Formula & Space group & System & Theory & Remark & Result & measured \\
\hline
ZnH(OH) & P2₁3 & - & r²SCAN & - & density 3.71 g/cm³; energy above competing phases 107 meV/atom; cohesive energy 2.96 eV/atom & - \\
Al₂O₃-ZrO₂ glass (46 mol% Al₂O₃, balance ZrO₂) & - & - & r2SCAN+rVV10 & a learned potential made the glass & density 4.220 g/cm³; Young's modulus 151.294 GPa; mean coordination of the cations 5.329; mean bond length 1.955 Å; formation energy -3.392 eV/atom & - \\
MgLa₂CN & Cmmm & 1:1 superlattice & r²SCAN & - & density 5.362 g/cm³; mean distance to the nearest neighbour 2.270 Å; lattice constant a 5.490 Å; lattice constant b 13.48 Å; lattice constant c 5.491 Å; mean distance from N to its 6 nearest neighbours 2.588 Å & - \\
BiPo₂Te₃ & Cmcm & - & r2SCAN+rVV10 & - & density 8.18 g/cm³; energy above competing phases 91 meV/atom; cohesive energy 2.50 eV/atom; states at Fermi level 0.49 per eV per atom & - \\
amorphous Ta64Nb27Si9 oxide & - & - & r2SCAN+rVV10 & a learned potential made the glass & density 6.265 g/cm³; Young's modulus 86.640 GPa; mean coordination of the cations 5.465; mean bond length 1.929 Å; formation energy -2.963 eV/atom & - \\
Y₄Bi₃Sb & Cmmm & - & r²SCAN & - & density 7.353 g/cm³; mean distance to the nearest neighbour 3.136 Å; lattice constant a 8.905 Å; lattice constant b 12.59 Å; lattice constant c 4.449 Å; mean distance from the Bi site to its 6 nearest neighbours 3.155 Å & - \\
amorphous Ta84Al16 oxide & - & - & r2SCAN+rVV10 & a learned potential made the glass & density 6.91 g/cm³ & - \\
LiFeOF₂ & C2/c & - & r2SCAN+U & - & density 3.57 g/cm³; energy above competing phases 52 meV/atom & - \\
NbMo₂CrN₄ & P3m1 & - & r²SCAN & - & density 8.359 g/cm³; mean distance to the nearest neighbour 2.132 Å; lattice constant a 2.847 Å & - \\
Ba5Zn4 & C2/m & - & r²SCAN & - & density 4.80 g/cm³ & - \\
Na₂HgBrCl₃ & Amm2 & - & r²SCAN & - & density 3.943 g/cm³; mean distance to the nearest neighbour 2.755 Å; lattice constant a 3.968 Å; lattice constant b 11.68 Å; lattice constant c 7.866 Å; mean distance from Br to its 4 nearest neighbours 2.917 Å & - \\
Cs₂Mg₃SnP₄ & Cm & - & r²SCAN & - & density 3.44 g/cm³; energy above competing phases 22 meV/atom; cohesive energy 2.99 eV/atom & - \\
Ca₄Se₃Cl₂ & C2/m & - & r2SCAN+rVV10 & - & density 3.13 g/cm³; energy above competing phases 52 meV/atom; cohesive energy 4.62 eV/atom & - \\
PbZrO4 & P2/c & - & r2SCAN+rVV10 & - & density 7.72 g/cm³; energy above competing phases 39 meV/atom; cohesive energy 5.79 eV/atom & - \\
amorphous In51Si26Sn23 oxide & - & - & r2SCAN+rVV10 & a learned potential made the glass & density 5.63 g/cm³ & - \\
Ru₇IrNi₂ & P3m1 & - & r²SCAN & - & density 12.92 g/cm³; mean distance to the nearest neighbour 2.586 Å; lattice constant a 2.687 Å; lattice constant c 20.91 Å; mean distance from the Ir site to its 12 nearest neighbours 2.687 Å & - \\
Li₁₀BaLa₄Al₄SiO₂₀ & I4̄2m & - & HSE & - & density 4.44 g/cm³; energy above competing phases 35 meV/atom & - \\
CuAgCd₁₀ & P4/mmm & 1:1 superlattice & r²SCAN & - & density 8.847 g/cm³; mean distance to the nearest neighbour 2.979 Å; lattice constant a 3.098 Å; lattice constant c 25.33 Å; mean distance from Ag to its 12 nearest neighbours 3.008 Å; mean distance from Cu to its 12 nearest neighbours 2.871 Å & - \\
ZrSiSe₄ & P2₁/c & - & r2SCAN+rVV10 & - & density 4.56 g/cm³; energy above competing phases 12 meV/atom; cohesive energy 4.63 eV/atom & - \\
Hf₃TaC₄ & C2/m & - & r²SCAN & - & density 13.13 g/cm³; energy above competing phases -3 meV/atom; cohesive energy 8.21 eV/atom; states at Fermi level 0.18 per eV per atom & - \\
Ca₂Rh₃Ga & R3̄m & - & r²SCAN & - & density 7.18 g/cm³; energy above competing phases -27 meV/atom; cohesive energy 4.53 eV/atom; states at Fermi level 0.41 per eV per atom & - \\
Cm₆NiAs₂ & P6̄2m & - & r²SCAN & - & density 12.16 g/cm³; energy above competing phases 62 meV/atom; cohesive energy 4.41 eV/atom; states at Fermi level 0.63 per eV per atom & - \\
ordered Ga₀.₅Al₀.₅N & Pna2₁ & - & r²SCAN & - & density 4.75 g/cm³; energy above competing phases 2 meV/atom; cohesive energy 5.13 eV/atom & - \\
Y₂Ni & Pnma & - & r²SCAN & - & density 5.54 g/cm³; energy above competing phases 25 meV/atom; cohesive energy 4.53 eV/atom; states at Fermi level 1.07 per eV per atom & - \\
La₂O₃/Y₂O₃/Sc₂O₃-doped SiO₂ glass (7.7 mol% La₂O₃, 7.1 mol% Y₂O₃ and 3.6 mol% Sc₂O₃) & - & - & a learned potential & - & density 3.216 g/cm³; number density 68.583 atoms/nm³; mean coordination of the cations 4.750 & - \\
CoIr₃ & P4/mmm & - & GGA-PBEsol & - & density 19.99 g/cm³; mean distance to the nearest neighbour 2.652 Å; lattice constant a 3.750 Å; lattice constant c 3.754 Å; mean distance from the Co site to its 12 nearest neighbours 2.653 Å & - \\
Mg6ZnIn12 & R-3 & - & r²SCAN & - & density 5.80 g/cm³ & - \\
CoI₂F₂ & Cmmm & - & r2SCAN+U+rVV10 & - & density 5.36 g/cm³ & - \\
Mg3N2 & Ia-3 & - & r²SCAN & - & density 2.74 g/cm³; energy above competing phases -366 meV/atom; cohesive energy 3.86 eV/atom & density = 2.712 g/cm³ (Mn2O3 type), cohesive energy = 442.96 kcal/mol (enthalpy of atomisation at 298.15 K) \\
Co2ZnGe & Fm-3m & - & r²SCAN & - & density 9.22 g/cm³; energy above competing phases 52 meV/atom; cohesive energy 3.71 eV/atom; states at Fermi level 0.34 per eV per atom & - \\
Ba₄Ge₃Bi & Amm2 & - & r2SCAN+rVV10 & - & density 5.77 g/cm³; energy above competing phases 95 meV/atom; cohesive energy 3.72 eV/atom; states at Fermi level 0.43 per eV per atom & - \\
Cr₈PaSn₇GeAs₇O₄₈ & Cmm2 & - & r2SCAN+U & - & density 6.25 g/cm³; energy above competing phases 45 meV/atom & - \\